Simulation summary

TlF in Pbcm, #57 by r2SCAN+rVV10 → heat capacity at constant volume (50 K) 24.4 J/(mol K), heat capacity at constant volume (100 K) 37.8 J/(mol K), heat capacity at constant volume (200 K) 46.0 J/(mol K), heat capacity at constant volume (298 K) 48.0 J/(mol K), heat capacity at constant volume (600 K) 49.4 J/(mol K), heat capacity at constant volume (1000 K) 49.8 J/(mol K) [observed: heat capacity 53.4 J/(mol K)]
CaMn2O3 in P-3m1, #164 by r2SCAN+U, quasi-harmonic to first order, at constant pressure, with the electrons' part, if any → isobaric heat capacity Cp at 300 K from r2SCAN with a Hubbard U correction 130.2 J/(mol K)
(0001)-oriented Ti3Pd4In2 surface in P-3m1, #164, 8.5 Å film by PBEsol+DMFT → electronic specific-heat coefficient γ 29.187 mJ/(mol K²)
CuZnOS in P3m1, (11-20) surface, 8.3 Å film by PBEsol+DMFT (remark: doubtful: the k-mesh, or the interpolation on it, may be too coarse) → electronic specific-heat coefficient γ 5.880 mJ/(mol K²)
Ba2Au5Al in I4mm, #107 by r2SCAN → E_hull 87 meV atom⁻¹, cohesive energy 3.76 eV atom⁻¹, N(EF) 0.37 per eV per atom, γ_band 7.04 mJ/(mol K²), D_calc 9.93 g/cm3, energy of formation including the spin-orbit interaction -0.648 eV atom⁻¹
NiSnSbO6 in C2/c, #15 by r2SCAN+U → vibrational entropy at 50 K 10.8 J/(mol K), vibrational entropy at 100 K 40.5 J/(mol K), vibrational entropy at 200 K 108.9 J/(mol K), vibrational entropy at 298 K 169.2 J/(mol K), vibrational entropy at 600 K 303.3 J/(mol K), vibrational entropy at 1000 K 412.2 J/(mol K)
V3MnFe2 in Cmmm, #65 by r2SCAN → E_hull 28 meV atom⁻¹, cohesive energy 4.55 eV atom⁻¹, N(EF) 0.44 per eV per atom, γ_band 6.24 mJ/(mol K²), D_calc 6.74 g/cm3
SrCuRuGe2 in I-4m2 by PBEsol+DMFT → electronic specific-heat coefficient γ 9.460 mJ/(mol K²)
gamma-Si3N4 in Fd-3m, #227 by r2SCAN → heat capacity at constant volume (50 K) 0.7 J/(mol K), heat capacity at constant volume (100 K) 10.5 J/(mol K), heat capacity at constant volume (200 K) 52.5 J/(mol K), heat capacity at constant volume (298 K) 91.0 J/(mol K), heat capacity at constant volume (600 K) 144.9 J/(mol K), heat capacity at constant volume (1000 K) 163.1 J/(mol K) [observed: Si3N4 (phase not stated): heat capacity 96.6 J/(mol K) (ceramic)]
AgMnCrS4 in Imma by r2SCAN → vibrational entropy at 50 K 16.8 J/(mol K), vibrational entropy at 100 K 54.6 J/(mol K), vibrational entropy at 200 K 132.3 J/(mol K), vibrational entropy at 298 K 191.8 J/(mol K), vibrational entropy at 600 K 306.6 J/(mol K), vibrational entropy at 1000 K 394.1 J/(mol K)
La2Y3Pt4 in P21/c, #14 by r2SCAN → E_hull 0.0 meV atom⁻¹, cohesive energy 5.99 eV atom⁻¹, N(EF) 0.77 per eV per atom, γ_band 16.20 mJ/(mol K²), D_calc 9.95 g/cm3, energy of formation including the spin-orbit interaction -1.193 eV atom⁻¹
LaZnAl3 in I-4m2, #119 by r2SCAN → E_hull 43 meV atom⁻¹, cohesive energy 3.66 eV atom⁻¹, N(EF) 0.22 per eV per atom, γ_band 2.65 mJ/(mol K²), D_calc 4.59 g/cm3
SrLaAuSe2S in Cmcm, #63 by r2SCAN+rVV10 → heat capacity at constant volume (50 K) 68.4 J/(mol K), heat capacity at constant volume (100 K) 113.4 J/(mol K), heat capacity at constant volume (200 K) 138.6 J/(mol K), heat capacity at constant volume (298 K) 144.6 J/(mol K), heat capacity at constant volume (600 K) 148.2 J/(mol K), heat capacity at constant volume (1000 K) 149.4 J/(mol K)
Sr2Mg6Ge3 in P-62m by r2SCAN → E_hull 61 meV atom⁻¹, cohesive energy 2.70 eV atom⁻¹, N(EF) 0.29 per eV per atom, γ_band 7.6 mJ/(mol K²), D_calc 3.28 g/cm3
Y5RuIr2 in Pbam, #55 by r2SCAN → E_hull 71 meV atom⁻¹, cohesive energy 5.74 eV atom⁻¹, N(EF) 0.59 per eV per atom, γ_band 11.20 mJ/(mol K²), D_calc 8.13 g/cm3, energy of formation including the spin-orbit interaction -0.574 eV atom⁻¹
KTl2Pa3S8 in R3m by r2SCAN+rVV10 → E_hull 118 meV atom⁻¹, cohesive energy 5.11 eV atom⁻¹, N(EF) 0.24 per eV per atom, γ_band 7.8 mJ/(mol K²), D_calc 5.29 g/cm3, energy of formation including the spin-orbit interaction -1.468 eV atom⁻¹